Calculated properties

Formula  Space group  Method  Result
infinite-layer CaCuO2  -  r2SCAN meta-GGA  unit cell volume 46.56 Å³; number of formula units Z 1
Al2FeCo3  P-3m1  MACE-MPA-0 (machine-learned potential)  unit-cell volume (6 atoms) 70.03 Å³
monoclinic In2AlGaP2Sb2  No. 8  DFT-LDA  unit cell volume 423.7 Å³; number of formula units Z 2
cubic Zn4Te3Se  No. 215  DFT (PBEsol)  unit cell volume 211.8 Å³; number of formula units Z 1
orthorhombic YTiVIr2  No. 22  DFT-LDA  cell volume (20 atoms) 354.8 Å³
hexagonal Mo2Os3Si  No. 194  DFT-LDA  volume of the conventional unit cell (Z = 2) 171.5 Å³
hexagonal GaBNAs  No. 187  rev-vdW-DF2  volume of the conventional unit cell (Z = 1) 65.29 Å³
AgCoVO4  Pnma  PBE+U  cell volume V 347.5 Å³; number of atoms in the cell 28; volume per atom 12.41 Å³
rhombohedral Mg5SnTe3  No. 160  r2SCAN meta-GGA  unit cell volume (hexagonal axes, Z = 3) 851.6 Å³; volume per atom 31.54 Å³
CsCuTiSeS2  Cmc21  r²SCAN+rVV10  volume of the unit cell 565.4 Å³; number of formula units Z 4; volume per atom 23.56 Å³
orthorhombic Mn2PtPdNi4  No. 25  MACE-MPA-0 (machine-learned potential)  volume of the unit cell (8 atoms) 102.5 Å³; volume per atom 12.81 Å³
t-ZrO2  -  DFT (PBEsol)  cell volume (6 atoms) 66.59 Å³
Fe4AlSi3  P4/mmm  r2SCAN meta-GGA  volume of the unit cell (Z = 1) 83.10 Å³
simple hexagonal Ge  -  HSE06 hybrid DFT  unit-cell volume (1 atom) 18.78 Å³
rhombohedral Ge2S3  No. 148  optB86b-vdW  unit cell volume (hexagonal axes, Z = 6) 733.2 Å³; volume per atom 24.44 Å³
tetragonal BeHgZn2S4  No. 121  r²SCAN+D3(BJ)  cell volume V 305.5 Å³; number of atoms in the cell 16
trigonal CuAuAg7  No. 149  DFT (PBEsol)  cell volume 145.2 Å³; number of formula units Z 1; volume per atom 16.13 Å³
cubic RuPtGaAl  No. 216  HISS  cell volume (16 atoms) 215.8 Å³; volume per atom 13.49 Å³
trigonal CsScCuF6  No. 149  r2SCAN meta-GGA  conventional cell volume 166.9 Å³; number of formula units Z 1
tetragonal Sr2CuFeO3Se  No. 129  DFT (PBEsol)  conventional cell volume 239.5 Å³; number of atoms in the cell 16
monoclinic Ga4Al2N4SbP  No. 8  r²SCAN+SOC  cell volume V (Z = 2) 351.2 Å³
triclinic BaHfSnTe5  No. 1  r2SCAN meta-GGA  volume of the conventional unit cell (72 atoms) 2622 Å³; volume per atom 36.42 Å³
tetragonal Ca2HfS4  No. 139  HSE06 hybrid DFT  volume of the conventional unit cell (14 atoms) 340.5 Å³
rhombohedral Bi2S3  No. 166  r²SCAN+D3(BJ)  cell volume V (hexagonal axes, Z = 3) 391.3 Å³; volume per atom 26.09 Å³